First-principles data

SrAl₂Se₂S₂ [No. 66] (temp. 600 K) was studied in r²SCAN+rVV10, where its lattice thermal conductivity within one 100 nm grain (a) equals 1.7 W/(m K), its lattice thermal conductivity within one 100 nm grain (b) equals 0.98 W/(m K) and its lattice thermal conductivity within one 100 nm grain (c) equals 0.77 W/(m K).
BiAuO₂ (bismuth gold oxide) [No. 11] (temp. 300 K) was studied in r²SCAN+rVV10, where its lattice thermal conductivity within one 100 nm grain (a) equals 3.9 W/(m K), its lattice thermal conductivity within one 100 nm grain (b) equals 4.0 W/(m K) and its lattice thermal conductivity within one 100 nm grain (c) equals 2.5 W/(m K).
NaCaMn₂(HPO₄)₂(PO₄) [No. 15] (temp. 600 K) was studied in r²SCAN+U, where its lattice thermal conductivity within one 100 nm grain (a) equals 1.5 W/(m K), its lattice thermal conductivity within one 100 nm grain (b) equals 1.6 W/(m K) and its lattice thermal conductivity within one 100 nm grain (c) equals 1.5 W/(m K).
Gd₃AlO₆ (gadolinium aluminum oxide) [No. 36] (temp. 300 K) was studied in r2SCAN, where its lattice thermal conductivity within one 100 nm grain (a) equals 2.9 W/(m K), its lattice thermal conductivity within one 100 nm grain (b) equals 2.4 W/(m K) and its lattice thermal conductivity within one 100 nm grain (c) equals 3.7 W/(m K).
Cu₂HgSiSe₃S [No. 8] (temp. 300 K) was studied in r2SCAN, where its lattice thermal conductivity within one 100 nm grain (a) equals 0.88 W/(m K), its lattice thermal conductivity within one 100 nm grain (b) equals 0.86 W/(m K) and its lattice thermal conductivity within one 100 nm grain (c) equals 0.75 W/(m K).
PtSi₃P₂ [No. 1] (temp. 300 K) was studied in r2SCAN, where its lattice thermal conductivity within one 100 nm grain (a) equals 7.9 W/(m K), its lattice thermal conductivity within one 100 nm grain (b) equals 8.6 W/(m K) and its lattice thermal conductivity within one 100 nm grain (c) equals 7.6 W/(m K).
Ni₂PdF₈ (nickel palladium fluoride) [No. 12] (temp. 600 K) was studied in r²SCAN+U, where its lattice thermal conductivity within one 100 nm grain (a) equals 1.9 W/(m K), its lattice thermal conductivity within one 100 nm grain (b) equals 2.5 W/(m K) and its lattice thermal conductivity within one 100 nm grain (c) equals 1.9 W/(m K).
Within r2SCAN, Ba₈Zr₃Sb₄O₂₄ [No. 139] (temp. 300 K) is found to have a lattice thermal conductivity within one 100 nm grain (a) of 3.0 W/(m K), a lattice thermal conductivity within one 100 nm grain (b) of 3.0 W/(m K) and a lattice thermal conductivity within one 100 nm grain (c) of 2.3 W/(m K).
Ba2Cu(PO4)2 [C2/m] (at 600 K) was studied in r2SCAN, where its lattice thermal conductivity within one 100 nm grain (a) equals 1.3 W/(m K), its lattice thermal conductivity within one 100 nm grain (b) equals 1.7 W/(m K) and its lattice thermal conductivity within one 100 nm grain (c) equals 1.2 W/(m K).
MnSc2Se4 [C2/m] (at 300 K) was studied in r2SCAN, where its lattice thermal conductivity within one 100 nm grain (a) equals 1.6 W/(m K), its lattice thermal conductivity within one 100 nm grain (b) equals 3.1 W/(m K) and its lattice thermal conductivity within one 100 nm grain (c) equals 2.0 W/(m K).
Ba₃Er₂Cu₂PtO₁₀ [No. 12] (temp. 600 K) was studied in r2SCAN, where its lattice thermal conductivity within one 100 nm grain (a) equals 1.8 W/(m K), its lattice thermal conductivity within one 100 nm grain (b) equals 1.9 W/(m K) and its lattice thermal conductivity within one 100 nm grain (c) equals 1.7 W/(m K).
Within r2SCAN, Gd₃MnGaS₇ (gadolinium manganese gallium sulfide) [No. 173] (temp. 600 K) is found to have a lattice thermal conductivity within one 100 nm grain (a) of 0.71 W/(m K), a lattice thermal conductivity within one 100 nm grain (b) of 0.71 W/(m K) and a lattice thermal conductivity within one 100 nm grain (c) of 1.0 W/(m K).
Within r2SCAN, MgO (magnesium oxide) [No. 72] (temp. 600 K) is found to have a lattice thermal conductivity within one 100 nm grain (a) of 6.6 W/(m K), a lattice thermal conductivity within one 100 nm grain (b) of 7.0 W/(m K) and a lattice thermal conductivity within one 100 nm grain (c) of 22 W/(m K).
Within r2SCAN, Tb₂O(SeO₃)₂ [No. 138] (temp. 600 K) is found to have a lattice thermal conductivity within one 100 nm grain (a) of 1.3 W/(m K), a lattice thermal conductivity within one 100 nm grain (b) of 1.3 W/(m K) and a lattice thermal conductivity within one 100 nm grain (c) of 1.9 W/(m K).
V₂Si₂O₇ [No. 2] (temp. 600 K) was studied in r²SCAN+U, where its lattice thermal conductivity within one 100 nm grain (a) equals 3.3 W/(m K), its lattice thermal conductivity within one 100 nm grain (b) equals 3.3 W/(m K) and its lattice thermal conductivity within one 100 nm grain (c) equals 3.1 W/(m K).
Sr₆CuRu₂O₁₂ (strontium copper ruthenium oxide) [No. 12] (temp. 300 K) was studied in r2SCAN, where its lattice thermal conductivity within one 100 nm grain (a) equals 1.8 W/(m K), its lattice thermal conductivity within one 100 nm grain (b) equals 2.3 W/(m K) and its lattice thermal conductivity within one 100 nm grain (c) equals 2.0 W/(m K).
BaCaSn intermetallic [No. 62] (temp. 300 K) was studied in r2SCAN, where its lattice thermal conductivity within one 100 nm grain (a) equals 1.1 W/(m K), its lattice thermal conductivity within one 100 nm grain (b) equals 1.3 W/(m K) and its lattice thermal conductivity within one 100 nm grain (c) equals 1.1 W/(m K).
Within r²SCAN+U, NiSnO₃ (nickel tin oxide) [No. 161] (temp. 300 K) is found to have a lattice thermal conductivity within one 100 nm grain (a) of 9.0 W/(m K), a lattice thermal conductivity within one 100 nm grain (b) of 9.0 W/(m K) and a lattice thermal conductivity within one 100 nm grain (c) of 9.8 W/(m K).
Within r²SCAN+U+rVV10, VBr₃ (vanadium bromide) [No. 2] (temp. 300 K) is found to have a lattice thermal conductivity within one 100 nm grain (a) of 2.3 W/(m K), a lattice thermal conductivity within one 100 nm grain (b) of 2.2 W/(m K) and a lattice thermal conductivity within one 100 nm grain (c) of 0.94 W/(m K).
Within r²SCAN+U, Sr₂MnTaO₆ (strontium manganese tantalum oxide) [No. 14] (temp. 600 K) is found to have a lattice thermal conductivity within one 100 nm grain (a) of 2.0 W/(m K), a lattice thermal conductivity within one 100 nm grain (b) of 2.0 W/(m K) and a lattice thermal conductivity within one 100 nm grain (c) of 1.9 W/(m K).
Within r2SCAN, ordered MgSiAs₀.₅P₁.₅ [No. 5] (temp. 600 K) is found to have a lattice thermal conductivity within one 100 nm grain (a) of 4.7 W/(m K), a lattice thermal conductivity within one 100 nm grain (b) of 4.7 W/(m K) and a lattice thermal conductivity within one 100 nm grain (c) of 5.2 W/(m K).
Within r²SCAN+U, FeTaO4 [Pbcn] (at 600 K) is found to have a lattice thermal conductivity within one 100 nm grain (a) of 2.6 W/(m K), a lattice thermal conductivity within one 100 nm grain (b) of 2.9 W/(m K) and a lattice thermal conductivity within one 100 nm grain (c) of 3.1 W/(m K).
Ba₃ThSe₇ (barium thorium selenide) [No. 44] (temp. 300 K) was studied in r²SCAN+rVV10, where its lattice thermal conductivity within one 100 nm grain (a) equals 1.3 W/(m K), its lattice thermal conductivity within one 100 nm grain (b) equals 1.1 W/(m K) and its lattice thermal conductivity within one 100 nm grain (c) equals 0.93 W/(m K).
Within r²SCAN+rVV10, Li2TeO3 [C2/c] (at 300 K) is found to have a lattice thermal conductivity within one 100 nm grain (a) of 6.1 W/(m K), a lattice thermal conductivity within one 100 nm grain (b) of 5.5 W/(m K) and a lattice thermal conductivity within one 100 nm grain (c) of 1.5 W/(m K).